DFT results

When Zn2SeTe (space group R3m) is calculated with HSE06 hybrid DFT, the calculated E_gap is 1.39 eV. When ZnSe0.5Te0.5 (alloy, F-43m) is measured, the band gap is 2.12 eV.
We ran r2SCAN meta-GGA on LaRhIrGe2 (space group I-4m2) (remark: metallic, and in good metals electrons carry most of the heat) and found that its bulk/shear modulus ratio is 1.68, its longitudinal speed of sound is 4.83 km/s, its transverse sound velocity is 2.78 km/s, its average sound velocity is 3.09 km/s, its T_Debye is 346 K and its amorphous limit of the lattice thermal conductivity is 0.82 W/mK.
When Y2CrSbO7 (space group No. 74) is calculated with r2SCAN+U, the cell volume per atom is 12.0 Å^3/atom.
We ran r2SCAN meta-GGA on Ag2SnAsP (space group P2/c) (2 + 2 superlattice) (remark: doubtful: the k-mesh, or the interpolation on it, may be too coarse) and found that its N(E) within ~0.4 eV of E_F is 0.357 states/eV per atom.
We ran r2SCAN meta-GGA on spinel ZnCr2S4 (space group No. 227) and found that its Curie-Weiss temperature θ_CW is 98 K. Experiment gives it a Curie-Weiss temperature of 18 K.
When Tl2CrZr2Se6 (space group C2/m) is calculated with r2SCAN+rVV10, the cell volume per atom is 26.8 Å^3/atom.
We ran r2SCAN meta-GGA on AgZnAl2 (space group No. 166) and found that its principal EFG component V_zz at the Ag site is -2.63 ×10²¹ V/m², its EFG asymmetry parameter η at the Ag site is 0.00, its principal EFG component V_zz at the Zn site is -4.90 ×10²¹ V/m², its EFG asymmetry parameter η at the Zn site is 0.00, its magnitude of e²qQ/h at the Zn site is 14.5 MHz and its position of the highest-frequency peak in the zinc NQR spectrum is 4.34 MHz.
We ran HSE06 hybrid DFT on C21H14O5 (space group No. 2) and found that its calculated direct gap E_g^dir is 3.21 eV and its calculated band gap in the presence of spin-orbit coupling is 3.07 eV.
When AgIn2AsSe2 (space group No. 119) is calculated with r2SCAN+rVV10, the principal EFG component V_zz at the As site is 0.84 ×10²¹ V/m², the EFG asymmetry parameter η at the As site is 0.00, the magnitude of e²qQ/h at the As site is 6.30 MHz, the position of the highest-frequency peak in the arsenic NQR spectrum is 3.15 MHz, the principal EFG component V_zz at the Se site is -18.0 ×10²¹ V/m² and the EFG asymmetry parameter η at the Se site is 0.70.
When Zr4AuGeC2 (space group No. 187) is calculated with r2SCAN meta-GGA, the abs. cross section per particle volume (small sphere in water, 400–700 nm) is 15 μm²/μm³ and the abs. cross section per particle volume (small sphere in water, 700–1350 nm) is 7.0 μm²/μm³.
When IrCu3 (space group No. 25) is calculated with DFT (PBEsol), the electron-phonon resistivity at 300 K is 11.9 uOhm cm.
We ran HSE06 hybrid DFT on Ga3Al3N4As2 (space group No. 156) (remark: doubtful: it includes the strain energy of another functional's geometry) and found that its formation energy from the elements is -0.42 eV atom⁻¹.
We ran r2SCAN meta-GGA on CaLa4Co2 (space group P-1) and found that its largest spin magnetic moment in an atom-centered sphere is 0.50 μ_B.
We ran r2SCAN+rVV10 on TaNb2VTe8 (space group R3m) (remark: the magnetic order is undecided) and found that its largest local moment is 1.33 μ_B, its spontaneous magnetization is 0.13 T, its magnitude of the spin polarisation of the Fermi-level density of states is 12 % and its ferromagnetic stabilization energy relative to the lowest competing magnetic order is 0.0 meV per magnetic atom.
We ran r2SCAN meta-GGA on VFeRhGa (space group F-43m) and found that its ω_p is 2.39 eV, its RMS Fermi velocity is 2.85 ×10⁵ m/s and its bulk resistivity × electron mean free path is 26.8 ×10⁻¹⁶ Ω m².
We ran r2SCAN+U on GdNi2O4 (space group No. 227) and found that its imaginary part of the interband dielectric function at 0.5 eV is 12, its imaginary part of the interband dielectric function at 0.75 eV is 8.4, its imaginary part of the interband dielectric function at 1 eV is 4.2, its imaginary part of the interband dielectric function at 1.25 eV is 0.07, its imaginary part of the interband dielectric function at 1.5 eV is 0.92 and its imaginary part of the interband dielectric function at 2 eV is 6.1.